First-principles data

According to r2SCAN, Ba₂CdTeO₆ (space group R-3, #148) has an enthalpy of formation of -2.2 eV/atom.

At the r²SCAN shifted to the HSE06 gap level, Tl₄HgU₃O₁₂ (space group Im-3m, #229) shows a direct optical absorption onset E_onset at 10 μm⁻¹ of 3.87 eV, an α at 589 nm (direct transitions only) of 0.00 per μm and a theoretical maximum power conversion efficiency of a 0.5 μm thick solar cell from direct absorption of 1.5 %.

According to r2SCAN, Nb₅In (space group C2/m, #12) has a net magnetic moment μ of 0.0 Bohr magnetons per atom.

According to r2SCAN, ordered AgIn₀.₅Ga₀.₅O₂ (space group P2/m, #10) (1/1 superlattice) has a mean atomic volume of 13 Å³ per atom.